DFT results

HfSTe [R-3m]; r2SCAN+rVV10; unit-cell volume (hexagonal axes, Z = 6): 481.2 Å³